{"formula": "TlAgHfTe3", "sg": "P2_1/m", "xc": "GGA-PBEsol", "theoretical density [g/cm^3]": 8.45}
{"formula": "TiS3", "sg": "P21/m", "xc": "r²SCAN+rVV10", "theoretical density [g/cm^3]": 3.22, "atomisation energy per atom [eV atom⁻¹]": 4.70, "measured": "density = 3.25 g/cm³ (x-ray)"}
{"formula": "vanadium(V) oxyfluoride", "sg": "Imm2", "xc": "r²SCAN+D4", "theoretical density [g/cm^3]": 3.26, "signed distance to the hull of all other phases (positive above) [meV atom⁻¹]": 11, "measured": "VOF3 (phase not stated): density = 2.459 g/cm³ (293 K, pycnometry)"}
{"formula": "Ca3Sn4Te7", "sg": "R-3m", "case": "no spin", "xc": "r²SCAN+rVV10", "theoretical density [g/cm^3]": 5.47, "atomisation energy per atom [eV atom⁻¹]": 3.66}
{"formula": "KVBr3", "sg": "Pnma", "xc": "r²SCAN+rVV10", "theoretical density [g/cm^3]": 3.85, "atomisation energy per atom [eV atom⁻¹]": 3.63}
{"formula": "LaMg8Zn", "sg": "C2/m", "case": "no spin", "xc": "r²SCAN", "theoretical density [g/cm^3]": 2.86, "atomisation energy per atom [eV atom⁻¹]": 1.92, "density of states at the Fermi level [per eV per atom]": 0.471}
{"formula": "ScGaO3", "sg": "R32", "xc": "GGA-PBE", "theoretical density [g/cm^3]": 4.885, "⟨dNN⟩ [Å]": 2.016, "lattice parameter a [Å]": 5.210, "unit-cell parameter c [Å]": 14.11, "average distance from Ga to its 6 nearest neighbors [Å]": 2.053}
{"formula": "LiReMn2H6", "sg": "Fm-3m", "xc": "r²SCAN+rVV10", "theoretical density [g/cm^3]": 6.52, "signed distance to the hull of all other phases (positive above) [meV atom⁻¹]": 79, "atomisation energy per atom [eV atom⁻¹]": 3.15}
{"formula": "NaAsS2", "sg": "C2/c", "xc": "r²SCAN", "theoretical density [g/cm^3]": 2.97, "signed distance to the hull of all other phases (positive above) [meV atom⁻¹]": 19, "atomisation energy per atom [eV atom⁻¹]": 3.16, "measured": "NaAsS2 (monoclinic, P21/c): density = 2.86 g/cm³ (directly measured density)"}
{"formula": "GaAlAs2", "sg": "R-3m", "xc": "GGA-PBEsol", "theoretical density [g/cm^3]": 5.528, "⟨dNN⟩ [Å]": 2.634, "lattice parameter a [Å]": 3.751, "unit-cell parameter c [Å]": 18.24, "average distance from the As site to its 6 nearest neighbors [Å]": 2.646}
{"formula": "Ba2CoSbO6", "sg": "P4/mbm", "xc": "r²SCAN+U", "theoretical density [g/cm^3]": 6.76}
{"formula": "LaVO3", "sg": "Imma", "xc": "r²SCAN", "theoretical density [g/cm^3]": 6.58, "atomisation energy per atom [eV atom⁻¹]": 6.71}
{"formula": "LaNi2PtB", "sg": "Imma", "xc": "r²SCAN", "theoretical density [g/cm^3]": 9.80, "signed distance to the hull of all other phases (positive above) [meV atom⁻¹]": 43, "atomisation energy per atom [eV atom⁻¹]": 5.69, "density of states at the Fermi level [per eV per atom]": 0.51}
{"formula": "ScRh2Cu5Zn2", "sg": "P4/mmm", "xc": "r²SCAN", "theoretical density [g/cm^3]": 8.85, "atomisation energy per atom [eV atom⁻¹]": 4.05, "density of states at the Fermi level [per eV per atom]": 0.28}
{"formula": "LiLu2Pt3", "sg": "P6_3/mmc", "xc": "r²SCAN", "theoretical density [g/cm^3]": 15.10, "atomisation energy per atom [eV atom⁻¹]": 5.66, "density of states at the Fermi level [per eV per atom]": 0.28}
{"formula": "KMo3S3", "sg": "P63/m", "xc": "GGA-PBEsol", "theoretical density [g/cm^3]": 4.82}
{"formula": "NaCu2SiO4", "sg": "I-42m", "xc": "r²SCAN", "theoretical density [g/cm^3]": 4.68, "signed distance to the hull of all other phases (positive above) [meV atom⁻¹]": 61, "atomisation energy per atom [eV atom⁻¹]": 4.87, "density of states at the Fermi level [per eV per atom]": 0.31}
{"formula": "Si2Te3I2", "sg": "P-1", "xc": "r²SCAN+D4", "theoretical density [g/cm^3]": 4.30, "signed distance to the hull of all other phases (positive above) [meV atom⁻¹]": 34}
{"formula": "HfNiAl", "sg": "P-62m", "xc": "GGA-PBE", "theoretical density [g/cm^3]": 9.28, "signed distance to the hull of all other phases (positive above) [meV atom⁻¹]": -74, "atomisation energy per atom [eV atom⁻¹]": 5.51, "density of states at the Fermi level [per eV per atom]": 0.36}
{"formula": "Os2VAl", "sg": "Fm-3m", "xc": "r²SCAN", "theoretical density [g/cm^3]": 14.12, "atomisation energy per atom [eV atom⁻¹]": 6.70, "density of states at the Fermi level [per eV per atom]": 0.165}
{"formula": "PdGaAl", "sg": "F-43m", "xc": "r²SCAN", "theoretical density [g/cm^3]": 6.56, "signed distance to the hull of all other phases (positive above) [meV atom⁻¹]": 75, "atomisation energy per atom [eV atom⁻¹]": 4.05, "density of states at the Fermi level [per eV per atom]": 0.35}
{"formula": "lead tetrafluoride", "sg": "I4_1/a", "xc": "GGA-PBE", "theoretical density [g/cm^3]": 4.97, "signed distance to the hull of all other phases (positive above) [meV atom⁻¹]": -137, "atomisation energy per atom [eV atom⁻¹]": 3.34, "measured": "PbF4 (I4/mmm): density = 6.7 g/cm³, cohesive energy = 3.02 eV per atom (heats of formation)"}
{"formula": "YMgHg2", "sg": "Fm-3m", "xc": "r²SCAN", "theoretical density [g/cm^3]": 9.43, "signed distance to the hull of all other phases (positive above) [meV atom⁻¹]": -87, "atomisation energy per atom [eV atom⁻¹]": 2.21, "density of states at the Fermi level [per eV per atom]": 0.29}
{"formula": "Ag2AuIn6", "sg": "I4/mmm", "xc": "r²SCAN", "theoretical density [g/cm^3]": 8.49, "signed distance to the hull of all other phases (positive above) [meV atom⁻¹]": 3, "atomisation energy per atom [eV atom⁻¹]": 2.76, "density of states at the Fermi level [per eV per atom]": 0.34}
{"formula": "vanadium dioxide", "sg": "Pa-3", "xc": "GGA-PBE", "theoretical density [g/cm^3]": 5.00, "signed distance to the hull of all other phases (positive above) [meV atom⁻¹]": 260, "atomisation energy per atom [eV atom⁻¹]": 5.99, "density of states at the Fermi level [per eV per atom]": 0.96, "measured": "VO2 (P21/c): density = 4.65 g/cm³; VO2 (P21/c): cohesive energy = 5.96 eV per atom (heats of formation)"}
{"formula": "YPtSn", "sg": "P-62m", "xc": "r²SCAN", "theoretical density [g/cm^3]": 10.30, "atomisation energy per atom [eV atom⁻¹]": 5.54, "density of states at the Fermi level [per eV per atom]": 0.30}
{"formula": "MgPd2Pb", "sg": "Fm-3m", "xc": "GGA-PBEsol", "theoretical density [g/cm^3]": 10.55, "density of states at the Fermi level [per eV per atom]": 0.44}
{"formula": "K3NiO2(O2)2", "sg": "C2/c", "xc": "r²SCAN", "theoretical density [g/cm^3]": 2.41, "signed distance to the hull of all other phases (positive above) [meV atom⁻¹]": 87, "atomisation energy per atom [eV atom⁻¹]": 3.44}
{"formula": "NbPS", "sg": "Immm", "xc": "r²SCAN", "theoretical density [g/cm^3]": 5.28, "signed distance to the hull of all other phases (positive above) [meV atom⁻¹]": 42, "atomisation energy per atom [eV atom⁻¹]": 5.22, "density of states at the Fermi level [per eV per atom]": 0.46, "measured": "density = 5.29 g/cm³ (powder)"}
{"formula": "MoZrTiN3", "sg": "I4mm", "xc": "GGA-PBEsol", "theoretical density [g/cm^3]": 7.375, "⟨dNN⟩ [Å]": 2.107, "lattice parameter a [Å]": 3.088, "unit-cell parameter c [Å]": 13.09, "average distance from the Mo site to its 6 nearest neighbors [Å]": 2.195}
{"formula": "holmium scandate", "sg": "Cm", "xc": "r²SCAN", "theoretical density [g/cm^3]": 6.98, "signed distance to the hull of all other phases (positive above) [meV atom⁻¹]": 45}
{"formula": "Al2GeI2", "sg": "I-4m2", "xc": "r²SCAN+rVV10", "theoretical density [g/cm^3]": 4.00, "signed distance to the hull of all other phases (positive above) [meV atom⁻¹]": 13, "atomisation energy per atom [eV atom⁻¹]": 3.27}